Computed values

compound  space group  system  theory  remark  result
GeS  P2₁/m, #11  F substituting for S  r2SCAN+rVV10 with HSE06 band edges  The perfect crystal gains by a distortion that a defect or a carrier set off in another calculation, so it is probably unstable at 0 K, and these numbers are for the undistorted form  zero-phonon energy for electron capture at a centre of charge 0 0.26 eV; reorganization energy for electron capture by the q = 0 defect 0.62 eV
rutile ZnF₂  -  F self-interstitial  r2SCAN with HSE06 band edges  -  zero-phonon energy for electron capture at a centre of charge 0 4.29 eV; reorganization energy for electron capture by the q = 0 defect 2.53 eV; photoluminescence peak energy for radiative recombination of a conduction-band electron with the defect in charge state 0 1.76 eV; spectral width of the emission at room temperature (e⁻ capture, initial q = 0) 0.99 eV
C20H4F10O6  P21/c  C vacancy, site 4e at 0.33 0.7 0.42  r2SCAN+rVV10 with HSE06 band edges  -  no-phonon line energy for hole trapping by the defect in charge state -1 3.50 eV; Franck–Condon shift for hole capture at charge -1 1.82 eV; avg. phonon energy (h⁺ capture at q = -1) 65 meV; classical barrier ΔEb for non-radiative hole capture in the -1 charge state 0.39 eV; PL peak position for radiative hole capture by the -1 charge state 1.68 eV; spectral width of the emission at room temperature (h⁺ capture, initial q = -1) 0.88 eV
BaGeTeO6  P312  Ba vacancy  r2SCAN with HSE06 band edges  -  zero-phonon energy for electron capture at a centre of charge -1 3.08 eV; reorganization energy for electron capture by the q = -1 defect 1.70 eV; mean energy of the phonons coupled to electron capture by a center of charge -1 64 meV; Huang–Rhys factor (lower bound) for electron capture in the -1 charge state 26.6; classical activation energy for non-radiative electron capture by a centre of charge -1 0.28 eV; photoluminescence peak energy for radiative recombination of a conduction-band electron with the defect in charge state -1 1.38 eV